Compound & Space group & Case & Functional & Remark & Result \\
\hline
orthorhombic ordered MgGe0.5Si0.5N2 & Pmn21 & - & DFT-r2SCAN & - & energy of formation -1.00 eV per atom \\
4H-carborundum & P63mc & P-C pair (P_C–C_i) & DFT-r2SCAN & P_C–C_i(+3) has rearranged away from the named sites & transition level above valence band (+3/+2) 0.00 eV \\
Ag3As & Pm-3m & - & DFT-r2SCAN & - & volume 17.6 Å³ per atom \\
CdTe(100) [F-43m]/Te2SO7(010) [Pmn21] heterojunction & - & - & r2SCAN+rVV10 with HSE06 band edges & - & valence offset (film less substrate) 4.25 eV; conduction offset (film less substrate) 0.716 eV \\